DFT results

calcite-type CoCO3
functional: PBE
remark: not the ground state
total magnetic moment: 3.00 μB/formula unit